Simulation summary

With r2SCAN+rVV10, we obtain for cubic MoF6 (Im-3m) an electron density of states mass of 41 m_e, an effective density of conduction states at 300 K of 6.5e+21 per cm³, a distance to the next conduction band of 0.00 eV, a hole mass of 16 m_e, a hole density of states mass of 32 m_e and an effective density of valence states at 300 K of 4.5e+21 per cm³.
Calculations on KEuBr3 (Cmcm) with r2SCAN+rVV10 yield an electron density of states mass of 0.54 m_e, an effective density of conduction states at 300 K of 9.9e+18 per cm³, a distance to the next conduction band of its spin of 0.10 eV, a distance to the conduction bottom of the other spin of 0.53 eV, a hole mass of 29 m_e and a hole density of states mass of 23 m_e.
With r²SCAN, we obtain for Sr2PrCu2GaO7 (Ima2) an electron density of states mass of 1.9 m_e, an effective density of conduction states at 300 K of 6.6e+19 per cm³, a distance to the next conduction band of its spin of 0.02 eV, a hole mass of 0.62 m_e, a hole density of states mass of 2.2 m_e and an effective density of valence states at 300 K of 8.3e+19 per cm³.
Calculations on Rb2BaMgCl6 (#14) with r2SCAN+rVV10 yield an electron density of states mass of 0.40 m_e, an effective density of conduction states at 300 K of 6.4e+18 per cm³, a distance to the next conduction band of 0.39 eV, a hole mass of 16 m_e, a hole density of states mass of 16 m_e and an effective density of valence states at 300 K of 1.6e+21 per cm³.
With r²SCAN, we obtain for Ba2Cu3F10 (C2/m) an electron density of states mass of 11 m_e, an effective density of conduction states at 300 K of 8.8e+20 per cm³, a distance to the next conduction band of its spin of 0.16 eV, a distance to the conduction bottom of the other spin of 3.73 eV, a hole mass of 2.1 m_e and a hole density of states mass of 2.6 m_e.
With r2SCAN+U, we obtain for ScCr2VO6 (#146) an electron density of states mass of 14 m_e, an effective density of conduction states at 300 K of 1.2e+21 per cm³, a distance to the next conduction band of its spin of 0.62 eV, a distance to the conduction bottom of the other spin of 0.60 eV, a hole mass of 11 m_e and a hole density of states mass of 13 m_e.
With r²SCAN, we obtain for Ba2WMoO8 (#82) an electron density of states mass of 5.7 m_e, an effective density of conduction states at 300 K of 3.4e+20 per cm³, a distance to the next conduction band of 0.00 eV, a hole mass of 4.5 m_e, a hole density of states mass of 9.3 m_e and an effective density of valence states at 300 K of 7.1e+20 per cm³.
Calculations on Fe3O2F2 (#51) with r2SCAN+U yield an electron density of states mass of 0.42 m_e, an effective density of conduction states at 300 K of 6.7e+18 per cm³, a distance to the next conduction band of its spin of 1.03 eV, a distance to the conduction bottom of the other spin of 0.26 eV, a hole mass of 16 m_e and a hole density of states mass of 7.5 m_e.